First-principles data

Formula  Space group  Functional  Average distance between S and its 6 nearest neighbours [Å]
In2BiSbS4  C2/m  DFT-PBEsol  2.891